{"compound": "Sc6PtAs2Se3", "space_group": "C2/m, no. 12", "method": "DFT (r2SCAN)", "C44 [GPa]": 71.8, "C55 [GPa]": 38.8, "C66 [GPa]": 37.4, "C15 [GPa]": 13.1, "C25 [GPa]": -8.3, "C35 [GPa]": -7.5}
{"compound": "Ti5AuIn4", "space_group": "P4/mmm, no. 123", "method": "DFT (r2SCAN)", "C11 [GPa]": 187, "C12 [GPa]": 58.8, "C13 [GPa]": 72.1, "C33 [GPa]": 172, "C44 [GPa]": 83.8, "C66 [GPa]": 44.2}
{"compound": "RhIrZn2", "space_group": "Cm", "method": "DFT (r2SCAN)", "C11 [GPa]": 314, "C12 [GPa]": 134, "C13 [GPa]": 147, "C22 [GPa]": 338, "C23 [GPa]": 149, "C33 [GPa]": 299}
{"compound": "Sc2Fe2C3", "space_group": "C2/m", "method": "DFT (r2SCAN)", "C44 [GPa]": 100, "C55 [GPa]": 56.7, "C66 [GPa]": 133, "C15 [GPa]": -21.2, "C25 [GPa]": 2.3, "C35 [GPa]": 25.3}
{"compound": "TiCu4ZnIn2", "space_group": "P4/mmm, no. 123", "method": "DFT (r2SCAN)", "C11 [GPa]": 192, "C12 [GPa]": 56.3, "C13 [GPa]": 109, "C33 [GPa]": 138, "C44 [GPa]": 63.7, "C66 [GPa]": 31.2}
{"compound": "GeP2Se6", "space_group": "R3, no. 146", "method": "r²SCAN+rVV10", "C15 [GPa]": 2.1}
{"compound": "ordered HgTe0.2Se0.8", "space_group": "P3m1, no. 156", "method": "r²SCAN+rVV10", "C11 [GPa]": 66.1, "C12 [GPa]": 45.6, "C13 [GPa]": 36.5, "C33 [GPa]": 79.8, "C44 [GPa]": 9.8, "C14 [GPa]": 0.8}
{"compound": "chalcopyrite CdSnAs2", "method": "r²SCAN+rVV10", "C11 [GPa]": 79.6, "C12 [GPa]": 46.8, "C13 [GPa]": 47.4, "C33 [GPa]": 77.3, "C44 [GPa]": 35.2, "C66 [GPa]": 34.0}
{"compound": "Ta14NbRh", "space_group": "Cmmm, no. 65", "method": "DFT (r2SCAN)", "C44 [GPa]": 62.6, "C55 [GPa]": 64.4, "C66 [GPa]": 58.9}
{"compound": "Zr2NiSi", "space_group": "Amm2, no. 38", "method": "DFT (r2SCAN)", "C44 [GPa]": 77.6, "C55 [GPa]": 82.3, "C66 [GPa]": 109}
{"compound": "Na2NpPuN4", "space_group": "P2/m, no. 10", "method": "DFT (r2SCAN)", "C46 [GPa]": -27.6}
{"compound": "Rh4Ge3Sb", "space_group": "Pm, no. 6", "method": "DFT (r2SCAN)", "C11 [GPa]": 310, "C12 [GPa]": 127, "C13 [GPa]": 122, "C22 [GPa]": 197, "C23 [GPa]": 135, "C33 [GPa]": 237}
{"compound": "Cu2InSeS2", "space_group": "Cc", "method": "DFT (r2SCAN)", "C11 [GPa]": 114, "C12 [GPa]": 56.6, "C13 [GPa]": 52.6, "C22 [GPa]": 114, "C23 [GPa]": 50.6, "C33 [GPa]": 119}
{"compound": "La2Au3", "space_group": "Cmcm, no. 63", "method": "DFT (r2SCAN)", "C11 [GPa]": 80.5, "C12 [GPa]": 44.9, "C13 [GPa]": 62.0, "C22 [GPa]": 114, "C23 [GPa]": 87.5, "C33 [GPa]": 110}
{"compound": "InGaSn3", "space_group": "P21/m", "method": "DFT (r2SCAN)", "C44 [GPa]": 11.7, "C55 [GPa]": 7.1, "C66 [GPa]": 4.3, "C15 [GPa]": -3.0, "C25 [GPa]": 4.3, "C35 [GPa]": -0.4}
{"compound": "Cu2CdGeTe2S2", "space_group": "C2", "method": "DFT (r2SCAN)", "C44 [GPa]": 34.6, "C55 [GPa]": 23.0, "C66 [GPa]": 37.0, "C15 [GPa]": -10.5, "C25 [GPa]": 1.6, "C35 [GPa]": 7.8}
{"compound": "YGeF7", "space_group": "P2_1/c, no. 14", "method": "DFT (r2SCAN)", "C46 [GPa]": -20.8}
{"compound": "Sr3Pt7Al2", "space_group": "R-3m", "method": "DFT (r2SCAN)", "C11 [GPa]": 206, "C12 [GPa]": 80.8, "C13 [GPa]": 86.4, "C33 [GPa]": 213, "C44 [GPa]": 49.0, "C14 [GPa]": 9.9}
{"compound": "Ba2AuZn2", "space_group": "C2/m, no. 12", "method": "DFT (r2SCAN)", "C11 [GPa]": 39.3, "C12 [GPa]": 24.9, "C13 [GPa]": 19.5, "C22 [GPa]": 41.6, "C23 [GPa]": 29.9, "C33 [GPa]": 40.4}
{"compound": "AgGeF6", "space_group": "P-1, no. 2", "method": "DFT (r2SCAN)", "C45 [GPa]": 3.3, "C46 [GPa]": 11.2, "C56 [GPa]": 15.3}
{"compound": "Sr3BiRhO6", "space_group": "R-3c", "method": "DFT (r2SCAN)", "C11 [GPa]": 170, "C12 [GPa]": 76.3, "C13 [GPa]": 74.7, "C33 [GPa]": 242, "C44 [GPa]": 63.1, "C14 [GPa]": 7.7}
{"compound": "Ca2Mg3Al", "space_group": "R-3m, no. 166", "method": "DFT (r2SCAN)", "C11 [GPa]": 72.6, "C12 [GPa]": 19.3, "C13 [GPa]": 17.0, "C33 [GPa]": 78.3, "C44 [GPa]": 25.5, "C14 [GPa]": 6.7}
{"compound": "Cu4CrSe4", "space_group": "I-42m, no. 121", "method": "DFT (r2SCAN)", "C11 [GPa]": 91.8, "C12 [GPa]": 50.9, "C13 [GPa]": 55.7, "C33 [GPa]": 97.7, "C44 [GPa]": 29.6, "C66 [GPa]": 36.9}
{"compound": "Y2CuGe4O12", "space_group": "P-1, no. 2", "method": "DFT (r2SCAN)", "C45 [GPa]": -12.6, "C46 [GPa]": 2.8, "C56 [GPa]": -1.4}